DFT results

TiHgCu2Te4 [P-42m], temperature: 600, bands: hse06, carriers: holes, doping: 19 | r2SCAN's bands fitted to HSE06's (with spin-orbit coupling) | HSE06+SOC band gap of the bands used 1.41 eV
Ru5Zr4Ca [P4/mmm] | r2SCAN meta-GGA | worst-axis ρ0λ 25.4 ×10⁻¹⁶ Ω m²
SnIn2ZnSb4 [I-42m], (101) face, outermost layer half a layer of Zn, subsurface Sb, from the bulk band edges | HSE06 hybrid DFT | VBM depth below vacuum 4.69 eV
Er3NdS6 [P2_1/m], Cl_S center, on the 2e position, fractional coordinates 0.48, 0.25, 0.11 | r2SCAN with HSE06 band edges (remark: further charges may be stable; 4f levels left out) | transition level ε(0/+1) measured from the VBM 1.76 eV | transition level ε(0/+1) measured down from the CBM 0.04 eV
NpAcN3 [R-3c] | r2SCAN meta-GGA | magnitude of the Np spin magnetic moment with spin-orbit coupling 1.15 Bohr magnetons
M-type LuTaO4 [C2/c], Lu on Ta's site | r2SCAN with HSE06 band edges (remark: further charges may be stable) | ZPL energy for electron capture by the -1 charge state 4.14 eV | lattice relaxation energy for electron capture by the -1 charge state 1.04 eV | ⟨ħω⟩ (e⁻ capture, initial q = -1) 46 meV | lower-bound estimate of the Huang–Rhys parameter S for electron trapping in charge state -1 22.7 | classical barrier for nonradiative electron capture in the -1 charge state 2.29 eV | peak emission energy Eem for electron capture at charge -1 (if radiative) 3.09 eV
Sb2Se3 [C2/m], Sb_i center, growth conditions most conducive to defect formation | r2SCAN+rVV10 with HSE06 band edges (remark: further charges may be stable) | energy of defect formation with the Fermi level at the gap centre 1.17 eV
IrNi [P4/nmm] | r2SCAN meta-GGA | E_f 0.05 eV/atom
C20H17N3O3 [P1] | r2SCAN+rVV10 | me* (9° from [11−1]) 5.5 mₑ | me* (6° from [011]) 31 mₑ
Cs2Cu(SeO4)2·4H2O [P21/c] | r2SCAN meta-GGA | m(Cu) 0.73 Bohr magnetons
InGaAlSb3 [Imm2], (010) surface, ending in InGaAlSb3 over InGaAlSb3 | r2SCAN+rVV10 | γ_surf 0.65 J m⁻²
Th2O9P2 [Cmce], (001) face, outermost layer O, subsurface P, from the bulk band edges | r2SCAN meta-GGA | conduction band minimum below the vacuum level 3.38 eV
Ni6PdFe [P-6m2], Co_Ni center (site 1 of 2), on 1 of 18 sublattice sites | DFT (PBEsol) | N(E) within ~0.4 eV of EF 1.179 states/eV per atom | spin polarisation in the vicinity of the Fermi level -63.14 % | net spin magnetisation per cell 22.41 Bohr magnetons | highest spin moment of any atom 2.903 Bohr magnetons
Pd7Ta [C2/m], Va_Pd^{0} center (next to 8 Pd and 4 Ta), periodic cell with 32 atoms | r2SCAN meta-GGA | average outward movement of the atoms coordinating the defect site -0.059 Å | maximum atomic displacement in the host lattice 0.084 Å
TbYbS3 [Cmcm] | HSE06 hybrid DFT (remark: 4f levels left out) | calculated VBM–CBM gap 1.61 eV
PdNiSr6Ba4 [Pmmm] | MACE-MPA-0 (machine-learned potential) | wavenumber of the lowest-lying optical phonon at the Brillouin zone centre (negative if imaginary) 16.87 cm⁻¹